Simulation summary

NiCoMg (No. 74) | r²SCAN | volume of the conventional unit cell (12 atoms) 158.2 Å³ | volume per atom 13.18 Å³
hexagonal Gd2O3 (No. 164) | SevenNet-0 (machine-learned potential) | cell volume 72.32 Å³ | number of atoms in the cell 5 | volume per atom 14.46 Å³
AuNa2KO (No. 123) | LDA | unit cell volume (Z = 1) 102.4 Å³
Y2AsPO8 (I-4m2) | SevenNet-l3i5 (machine-learned potential) | volume of the conventional unit cell 312.3 Å³ | number of formula units Z 2
BaSiTeO6 (No. 163) | r²SCAN | volume of the conventional unit cell (Z = 2) 251.3 Å³
alpha-Ti (No. 194) | HSE06 | unit-cell volume (2 atoms) 34.37 Å³
Sc6Hf4C8Bi (No. 10) | r²SCAN | unit cell volume 558.2 Å³ | number of formula units Z 2 | volume per atom 14.69 Å³
Ba4TbPd3O12 (C2/m) | r²SCAN | volume of the conventional unit cell (Z = 2) 594.0 Å³
zircon-type VHoO4 | SevenNet-0 (machine-learned potential) | unit-cell volume 327.1 Å³ | number of atoms in the cell 24 | volume per atom 13.63 Å³
Mo3W2HfN6 (No. 164) | PET-OMat-S (machine-learned potential) | cell volume V 124.6 Å³ | number of atoms in the cell 12 | volume per atom 10.39 Å³
TiZr2Ba3O9 (No. 123) | PBEsol | unit cell volume 209.6 Å³ | number of formula units Z 1 | volume per atom 13.97 Å³
trirutile Bi2MgO6 | PBEsol | cell volume 230.8 Å³ | number of formula units Z 2
BiIr2Hf2Sb (No. 115) | B3PW91 | cell volume V (6 atoms) 127.8 Å³
AlNi (No. 12) | r²SCAN | cell volume (Z = 4) 95.39 Å³ | volume per atom 11.92 Å³
Ba2AgLiTe2F2 (No. 115) | r²SCAN | cell volume 198.9 Å³ | number of atoms in the cell 8
ScAlO3 (Pm-3m) | r²SCAN | unit cell volume (Z = 1) 46.99 Å³ | volume per atom 9.398 Å³
Mo3InCuO8 (No. 186) | r²SCAN | unit cell volume 298.5 Å³ | number of formula units Z 2 | volume per atom 11.48 Å³
Al4NbSc (No. 216) | r2SCAN-L | volume of the conventional unit cell 396.3 Å³ | number of atoms in the cell 24 | volume per atom 16.51 Å³
TiNa2As2 (No. 72) | PBEsol | volume of the unit cell 502.8 Å³ | number of atoms in the cell 20 | volume per atom 25.14 Å³
HfK2S3 (No. 70) | r²SCAN | cell volume V (Z = 16) 2364 Å³
ReCl3 (R-3m) | HSE06+D3 | cell volume V (hexagonal axes) 1777 Å³ | number of atoms in the cell 72 | volume per atom 24.68 Å³
AlInScN3 (No. 156) | r²SCAN | cell volume V (12 atoms) 161.6 Å³ | volume per atom 13.47 Å³
Al4CuRu3 (No. 123) | PBEsol | volume of the unit cell 104.7 Å³ | number of formula units Z 1
MgZnO2 (P-3m1) | LDA | unit cell volume 110.5 Å³ | number of formula units Z 3